| crystal | space group | system | method | remark | result | measured |
|---|---|---|---|---|---|---|
| Na2CoS2 | Ibam, no. 72 | at 300 kelvin | r2SCAN meta-GGA | - | κ_lat 1.7 W/m·K; lattice thermal conductivity κ_pure of isotopically pure material 1.7 W/m·K; κ_ph with boundary scattering for 100 nm grains 1.4 W/m·K; lattice component of thermal diffusivity 0.91 mm²/s; volumetric heat capacity at constant volume 1.91 MJ/(m³ K); anharmonic linewidth/frequency (heat-capacity-weighted, %) 4.4 | - |
| Hg3Zn3S2Se4 | P3m1, no. 156 | - | r2SCAN meta-GGA | - | Voigt–Reuss–Hill shear modulus 19.30 GPa; modulus of elasticity (Hill average) 52.16 GPa; C11 82.43 GPa; C12 45.17 GPa; C13 40.63 GPa | - |
| PtSi2 | Fm-3m, no. 225 | - | DFT-LDA | - | enthalpy of formation -0.51 eV atom⁻¹ | - |
| V2MoCr | Fm-3m, no. 225 | (110) surface plane, 12.6 Å thin film | HSE06 hybrid DFT | - | workfunction 4.78 eV | - |
| Zr2Sn | P63/mmc, no. 194 | - | DFT-LDA | - | average volume per atom 21.0 Å³/atom | - |
| Na2S2O8 | P-1, no. 2 | - | r2SCAN meta-GGA | - | hole effective mass at 3 degrees from the crystallographic a direction 5.1 m_e; m_h* (5° from b*) 29 m_e | - |
| ZnMnSeS | R3m, no. 160 | - | r2SCAN meta-GGA | - | computed minimum vertical gap between the valence and conduction bands 2.30 eV | - |
| BaCuGa | P-1, no. 2 | - | r²SCAN+rVV10 | - | ω_p 2.83 eV; square root of the mean-square Fermi velocity 4.19 ×10⁵ m/s; interconnect figure of merit ρλ 26.8 ×10⁻¹⁶ Ω m²; minimum plasma frequency 1.99 eV; maximum Drude plasma frequency 3.26 eV; electrical resistivity times electron mean free path (ρ·λ) for transport along the best axis 21.0 ×10⁻¹⁶ Ω m² | - |
| DyCr4Al8 | I4/mmm, no. 139 | - | r2SCAN meta-GGA | - | 5d orbital population per Dy atom (occupied states) 2.3; occupied Dy 5d band center relative to the Fermi level -2.47 eV; 3d orbital population per Cr atom (occupied states) 5.1; occupied Cr 3d band center relative to the Fermi level -2.46 eV; 3p orbital population per Al atom (occupied states) 2.2; occupied Al 3p band center relative to the Fermi level -3.65 eV | - |
| ZrNi2Al5 | I4/mmm, no. 139 | - | r2SCAN meta-GGA | - | density 4.93 g/cc; formation energy ΔE_cp relative to the most competing phases 3 meV per atom; cohesive energy (E_coh) 4.74 eV atom⁻¹; N(E_F) 0.29 per eV per atom | - |
| Cs3BiS4 | Pnma, no. 62 | - | DFT (PBEsol) | - | magnetic moment per atom 0.00 Bohr magnetons per atom | - |
| CaHfO3 | Cmcm, no. 63 | - | r2SCAN meta-GGA | - | enthalpy of formation -3.59 eV atom⁻¹ | CaHfO3 (Pnma): formation enthalpy = -433 kcal/mol (298 K) |
| Y3Mg3IrPdCu | P-6 | (10-10) surface, ending in MgCu over Y | r2SCAN meta-GGA | - | workfunction 3.35 eV | - |
| NbIr | Pmma, no. 51 | (001) surface plane, Ir-terminated, with 2 Nb beneath | r2SCAN meta-GGA | - | shift of the outer Ir atoms toward the vacuum, relative to the slab midplane -0.23 angstrom | - |
| Y8C4Bi | C2/m, no. 12 | - | OFR2 | - | average DOS within approximately ±0.4 eV of the Fermi level 0.733 states/eV per atom | - |
| CoCu7 | P-6m2 | - | r2SCAN meta-GGA | - | average volume per atom 11.5 Å³/atom | - |
| LuInO3 | P63cm | - | r2SCAN meta-GGA | - | formation energy relative to the convex hull 33 meV per atom; cohesive energy (E_coh) 5.87 eV atom⁻¹; density 8.29 g/cc | density = 8.3 g/cm³ |
| CdSe | Pm-3n, no. 223 | - | r²SCAN+rVV10 | - | formation energy relative to the convex hull 139 meV per atom; cohesive energy (E_coh) 2.60 eV atom⁻¹; density 4.50 g/cc | CdSe (P63mc): cohesive energy = 484 kJ/mol (heats of formation), density = 5.66 g/cm³ |
| bilayer with ZrS2 on top of MoSe2 | - | - | HSE06 with r²SCAN's spin-orbit shift | - | computed bandgap of MoSe2 1.79 eV; computed bandgap of ZrS2 1.98 eV | - |
| SrCuScS3 | Cmcm, no. 63 | holes in the valence band | r²SCAN+SOC | The undoped crystal's own electrons and holes change the coefficient by 10 μV/K or more up to 10¹⁸ per cm³ at 900 K, and the second set's often at heavier doping and lower temperature too. Those values hang on the gap, and on giving electrons and holes the same relaxation time. r2SCAN usually makes a gap too narrow | maximum power factor divided by relaxation time at 300 K 8.2 ×10¹⁰ W/(m K² s); maximum power factor divided by relaxation time at 600 K 23 ×10¹⁰ W/(m K² s); maximum power factor divided by relaxation time at 900 K 36 ×10¹⁰ W/(m K² s) | - |
| NpPu2F8 | C2/m | - | r²SCAN+U | - | saturation magnetic polarisation J_s 1.14 T; P(E_F) 100 % | - |
| ZnGa2GeP4 | I-42m, no. 121 | - | r²SCAN+rVV10 | - | average volume per atom 19.9 Å³/atom | - |
| GaN/Al2Be2O5 interface | - | - | r2SCAN meta-GGA | a learned potential made the glass | insulator density 2.59 g/cc; ε_∞ of the gate dielectric 2.56 | - |
| Pt2InSbSe2 | P21, no. 4 | - | r2SCAN meta-GGA | - | enthalpy of formation -0.56 eV atom⁻¹ | - |
| BiSbTe3 | C2/m, no. 12 | - | rVV10 | - | average volume per atom 35.9 Å³/atom | - |
| cubic GaSb(100)/stannite Cu2CdSnTe4(001) heterostructure | - | - | r²SCAN+rVV10 with HSE06 band edges | - | valence band step from Cu2CdSnTe4 to GaSb 0.794 eV; conduction band step from Cu2CdSnTe4 to GaSb 0.897 eV | - |
| YZn3Al | I4mm | - | r2SCAN meta-GGA | - | ω_p 6.13 eV; square root of the mean-square Fermi velocity 8.89 ×10⁵ m/s; interconnect figure of merit ρλ 12.1 ×10⁻¹⁶ Ω m²; minimum plasma frequency 5.88 eV; maximum Drude plasma frequency 6.61 eV; electrical resistivity times electron mean free path (ρ·λ) for transport along the best axis 10.3 ×10⁻¹⁶ Ω m² | - |
| Ti4CuGe3 | I4/mcm | - | r2SCAN meta-GGA | - | D(E_F) 0.71 per eV per atom | - |
| MgScO(BO3) | Pmc21, no. 26 | - | HSE06 hybrid DFT | - | computed band gap E_g 5.29 eV | - |
| wurtzite AlSb | - | V_Al defect | r²SCAN+rVV10 with HSE06 band edges | - | zero-phonon transition energy for hole capture by the q = -3 defect 1.04 eV; lattice relaxation energy for hole capture by the -3 charge state 0.10 eV; emission peak energy for radiative hole capture in charge state -3 0.94 eV; photoluminescence linewidth at 300 K for recombination of a valence-band hole with the defect in charge state -3 0.17 eV | - |
| TlMo3Se3 | P63/m, no. 176 | - | r²SCAN+rVV10 | - | electric field gradient (EFG) V_zz at selenium nuclei -7.54 ×10²¹ V/m²; quadrupole asymmetry parameter for selenium 0.70 | - |
| RuCo2Pt4Ni | P2/m | - | r2SCAN meta-GGA | doubtful: it includes the strain energy of another functional's geometry | enthalpy of formation -0.08 eV atom⁻¹ | - |